Computed values

At the r2SCAN shifted to the HSE06 gap level, LiCaNpO$_5$ (C2/c) shows a direct-transition absorption onset at α = 1 × 10⁴ cm⁻¹ of 3.30 eV, a computed excess of the optical onset over the energy gap of 0.34 eV, a direct-transition absorption onset at α = 10 × 10⁴ cm⁻¹ of 4.06 eV, a direct absorption coefficient at 589 nm of 0.00 per μm and a theoretical maximum power conversion efficiency of a 0.5 μm thick solar cell from direct absorption of 2.1 %. At the r2SCAN+rVV10 level, amorphous C$_{0.62}$H$_{0.21}$Si$_{0.17}$ (2.788 g/cm3) (remark: a learned potential made the glass; the glass is under strong stress; this method failed its lab check; its conductivities tend to be low) shows an Allen–Feldman (AF) thermal conductivity at T = 300 K of 1.22 W/m·K and a 300 K thermal diffusivity of 0.571 mm²/s.